First-principles data

formula & space group & functional & remark & result \\
\hline
Ne & Fm-3m, No. 225 & rVV10 & doubtful: two programs disagree under rVV10 & unit cell volume 74.01 Å³; number of atoms in the cell 4 \\
Y$_2$Mn$_4$SnSi$_3$ & Amm2, No. 38 & MS-B86bl & - & unit cell volume 338.1 Å³; number of formula units Z 2 \\
LaRu$_2$Cd$_2$B & P4/mmm, No. 123 & LDA & - & unit-cell volume 105.4 Å³; number of formula units Z 1 \\
TlLiI$_2$ & P4/mmm, No. 123 & LDA & - & volume of the unit cell 122.5 Å³; number of atoms in the cell 4 \\
NaTa$_3$N$_4$ & P-3m1, No. 164 & r²SCAN & - & cell volume V 89.44 Å³; number of atoms in the cell 8 \\
TiNbWAl & I4/mmm, No. 139 & optB88-vdW & - & unit cell volume 267.0 Å³; number of formula units Z 4 \\
CoRuF6 & P312 & r²SCAN & - & volume of the unit cell 94.62 Å³; number of atoms in the cell 8 \\
BaPtIrGe2 & I-4m2 & MS0 & - & unit cell volume (10 atoms) 213.8 Å³ \\
GeSiO4 & P2 & MACE-MPA-0+D3(BJ) (machine-learned potential) & - & unit-cell volume (18 atoms) 237.9 Å³ \\
CoMoAs$_2$ & P6$_3$/mmc, No. 194 & PBEsol & - & conventional cell volume 116.4 Å³; number of atoms in the cell 8 \\
Al$_2$Se$_3$ & Cc, No. 9 & HSE06 & - & volume of the conventional unit cell 509.2 Å³; number of formula units Z 4 \\
BeBi$_3$PS$_4$ & P-43m, No. 215 & LDA & - & cell volume V (Z = 1) 210.7 Å³ \\
TiWSn$_2$ & P-3m1, No. 164 & r²SCAN & - & volume of the conventional unit cell (Z = 20) 1929 Å³ \\
La$_3$Y$_3$InGa$_2$Ge$_3$ & C2, No. 5 & HSE06 & - & conventional cell volume (24 atoms) 630.2 Å³; volume per atom 26.26 Å³ \\
TiFePt$_2$ & P4/mmm, No. 123 & r²SCAN & - & unit cell volume (4 atoms) 57.44 Å³; volume per atom 14.36 Å³ \\
rock-salt ScAs & Fm-3m & PET-OMAD-S (machine-learned potential) & - & unit cell volume 158.5 Å³; number of formula units Z 4 \\